DFT results

V₃SeCl₇ (Cm) | r2SCAN+U+rVV10 | net magnetic moment μ 0.00 μB per atom
In₄HgTe₃ (P4̄3m) | r2SCAN+rVV10 | net magnetic moment μ 0.00 μB per atom